Task: estimate the r2SCAN meta-GGA result for Y₂AuGa₃ (No. 156).
Answer: E_above_hull 29 meV/atom, atomisation energy per atom 4.18 eV/atom, N(EF) 0.20 per eV per atom, γ_bare 2.82 mJ/(mol K²), calculated density 7.79 g/cm³ and formation energy with SOC -0.833 eV/atom

Q: What does r2SCAN meta-GGA give for MgZr₃Rh₂ (No. 99)?
A: The E_above_hull is 75 meV/atom, the atomisation energy per atom is 5.46 eV/atom, the N(EF) is 0.53 per eV per atom, the γ_bare is 7.44 mJ/(mol K²) and the calculated density is 7.39 g/cm³.